Compound & Space group & Functional & Remark & Result \\
\hline
hexagonal Zr3O & P6_322 & PBEsol & - & cell volume V (Z = 2) 139.3 Å³; volume per atom 17.41 Å³ \\
orthorhombic TaRuZnNi & Pmmm & LDA & - & unit cell volume 53.03 Å³; number of atoms in the cell 4 \\
monoclinic YTiNb & Pm & r²SCAN & - & unit cell volume 1753 Å³; number of atoms in the cell 78 \\
Ti2CoCu2 & I4/mmm & MACE-MPA-0 (machine-learned potential) & - & conventional cell volume 135.1 Å³; number of atoms in the cell 10; volume per atom 13.51 Å³ \\
Pt3Co2 & Cmmm & PET-OMat-S (machine-learned potential) & - & unit cell volume 139.5 Å³; number of formula units Z 2 \\
TaNb2Co9 & R-3m & MACE-MPA-0 (machine-learned potential) & - & unit cell volume (hexagonal axes) 439.3 Å³; number of formula units Z 3; volume per atom 12.20 Å³ \\
cubic CaAlAg4 & F-43m & MACE-MPA-0 (machine-learned potential) & - & unit cell volume (24 atoms) 495.7 Å³ \\
orthorhombic LiYbTe2 & Imma & r²SCAN & - & cell volume V (32 atoms) 884.3 Å³; volume per atom 27.64 Å³ \\
rhombohedral CdZn4S5 & R3m & Stillinger-Weber (force field) & - & unit-cell volume (hexagonal axes) 621.8 Å³; number of formula units Z 3 \\
rhombohedral BST 50/50 & R3m & rigid-ion Morse (force field) & doubtful & unit-cell volume (hexagonal axes, 30 atoms) 373.9 Å³ \\
monoclinic Na2AlBS4 & C2 & MACE-MPA-0 (machine-learned potential) & - & unit cell volume (16 atoms) 316.4 Å³ \\
AgInTe2 & I-42d & LDA & - & volume of the unit cell (16 atoms) 505.8 Å³ \\